{"compound": "AsS2", "space_group": "P-1", "method": "r2SCAN+rVV10", "Cv(50 K) [J/(mol K)]": 21.0, "Cv(100 K) [J/(mol K)]": 41.4, "Cv(200 K) [J/(mol K)]": 60.6, "Cv(298 K) [J/(mol K)]": 67.5, "Cv(600 K) [J/(mol K)]": 72.9, "Cv(1000 K) [J/(mol K)]": 74.1}
{"compound": "C4H9CuNO3", "space_group": "P21/c", "method": "r2SCAN+rVV10", "Cv(50 K) [J/(mol K)]": 36, "Cv(100 K) [J/(mol K)]": 79, "Cv(200 K) [J/(mol K)]": 131, "Cv(298 K) [J/(mol K)]": 171, "Cv(600 K) [J/(mol K)]": 272, "Cv(1000 K) [J/(mol K)]": 344}
{"compound": "hexagonal titanium diboride (TiB2)", "method": "DFT (r2SCAN)", "Cv(50 K) [J/(mol K)]": 0.6, "Cv(100 K) [J/(mol K)]": 7.2, "Cv(200 K) [J/(mol K)]": 27.6, "Cv(298 K) [J/(mol K)]": 43.2, "Cv(600 K) [J/(mol K)]": 63.9, "Cv(1000 K) [J/(mol K)]": 70.5, "measured": "heat capacity = 10.58 cal/(mol K) (298 K)"}
{"compound": "SrP2", "space_group": "P21/c", "method": "DFT (r2SCAN)", "Cv(50 K) [J/(mol K)]": 21.6, "Cv(100 K) [J/(mol K)]": 42.9, "Cv(200 K) [J/(mol K)]": 61.2, "Cv(298 K) [J/(mol K)]": 67.8, "Cv(600 K) [J/(mol K)]": 72.9, "Cv(1000 K) [J/(mol K)]": 74.1}
{"compound": "MnRhP", "space_group": "P-62m", "method": "DFT (r2SCAN)", "Cv(50 K) [J/(mol K)]": 15.6, "Cv(100 K) [J/(mol K)]": 40.2, "Cv(200 K) [J/(mol K)]": 61.2, "Cv(298 K) [J/(mol K)]": 68.1, "Cv(600 K) [J/(mol K)]": 72.9, "Cv(1000 K) [J/(mol K)]": 74.1}
{"compound": "ZrTeSeS", "space_group": "P21/m", "method": "r2SCAN+rVV10", "Cv(50 K) [J/(mol K)]": 31.2, "Cv(100 K) [J/(mol K)]": 63.2, "Cv(200 K) [J/(mol K)]": 87.2, "Cv(298 K) [J/(mol K)]": 93.6, "Cv(600 K) [J/(mol K)]": 98.0, "Cv(1000 K) [J/(mol K)]": 99.2}
{"compound": "SrAl2Sb2", "space_group": "R-3m", "method": "r2SCAN+rVV10", "Cv(50 K) [J/(mol K)]": 44.5, "Cv(100 K) [J/(mol K)]": 80.5, "Cv(200 K) [J/(mol K)]": 108.0, "Cv(298 K) [J/(mol K)]": 116.5, "Cv(600 K) [J/(mol K)]": 122.5, "Cv(1000 K) [J/(mol K)]": 124.0}
{"compound": "Ca3AlAs3", "space_group": "Pnma", "method": "DFT (r2SCAN)", "Cv(50 K) [J/(mol K)]": 45.5, "Cv(100 K) [J/(mol K)]": 107.8, "Cv(200 K) [J/(mol K)]": 151.2, "Cv(298 K) [J/(mol K)]": 163.1, "Cv(600 K) [J/(mol K)]": 171.5, "Cv(1000 K) [J/(mol K)]": 173.6}
{"compound": "SrHfTeO6", "space_group": "P-31c", "method": "DFT (r2SCAN)", "Cv(50 K) [J/(mol K)]": 33.3, "Cv(100 K) [J/(mol K)]": 73.8, "Cv(200 K) [J/(mol K)]": 133.2, "Cv(298 K) [J/(mol K)]": 169.2, "Cv(600 K) [J/(mol K)]": 207.0, "Cv(1000 K) [J/(mol K)]": 217.8}
{"compound": "BiGaAl2S6", "space_group": "C2/c", "method": "r2SCAN+rVV10", "Cv(50 K) [J/(mol K)]": 59, "Cv(100 K) [J/(mol K)]": 121, "Cv(200 K) [J/(mol K)]": 192, "Cv(298 K) [J/(mol K)]": 219, "Cv(600 K) [J/(mol K)]": 241, "Cv(1000 K) [J/(mol K)]": 246}
{"compound": "BaGa2B2O7", "space_group": "Cmcm", "method": "DFT (r2SCAN)", "Cv(50 K) [J/(mol K)]": 38, "Cv(100 K) [J/(mol K)]": 89, "Cv(200 K) [J/(mol K)]": 155, "Cv(298 K) [J/(mol K)]": 197, "Cv(600 K) [J/(mol K)]": 257, "Cv(1000 K) [J/(mol K)]": 281}
{"compound": "Ge2ON2", "space_group": "Imm2", "method": "DFT (r2SCAN)", "Cv(50 K) [J/(mol K)]": 9.5, "Cv(100 K) [J/(mol K)]": 31.5, "Cv(200 K) [J/(mol K)]": 63.5, "Cv(298 K) [J/(mol K)]": 83.0, "Cv(600 K) [J/(mol K)]": 110.0, "Cv(1000 K) [J/(mol K)]": 119.0}
{"compound": "SrLaCuTe2Se", "space_group": "Cmcm", "method": "r2SCAN+rVV10", "Cv(50 K) [J/(mol K)]": 76.2, "Cv(100 K) [J/(mol K)]": 121.8, "Cv(200 K) [J/(mol K)]": 141.6, "Cv(298 K) [J/(mol K)]": 145.8, "Cv(600 K) [J/(mol K)]": 148.8, "Cv(1000 K) [J/(mol K)]": 149.4}
{"compound": "AgNiIrF6", "space_group": "P-31c", "method": "r2SCAN+U", "Cv(50 K) [J/(mol K)]": 48.6, "Cv(100 K) [J/(mol K)]": 98.1, "Cv(200 K) [J/(mol K)]": 161.1, "Cv(298 K) [J/(mol K)]": 189.9, "Cv(600 K) [J/(mol K)]": 214.2, "Cv(1000 K) [J/(mol K)]": 220.5}
{"compound": "Tm2Ni2Al", "space_group": "Immm", "method": "DFT (r2SCAN)", "Cv(50 K) [J/(mol K)]": 44.5, "Cv(100 K) [J/(mol K)]": 86.0, "Cv(200 K) [J/(mol K)]": 111.5, "Cv(298 K) [J/(mol K)]": 118.5, "Cv(600 K) [J/(mol K)]": 123.0, "Cv(1000 K) [J/(mol K)]": 124.0}
{"compound": "half-Heusler ScRhTe", "method": "DFT (r2SCAN)", "Cv(50 K) [J/(mol K)]": 19.5, "Cv(100 K) [J/(mol K)]": 47.4, "Cv(200 K) [J/(mol K)]": 66.0, "Cv(298 K) [J/(mol K)]": 70.5, "Cv(600 K) [J/(mol K)]": 73.8, "Cv(1000 K) [J/(mol K)]": 74.4}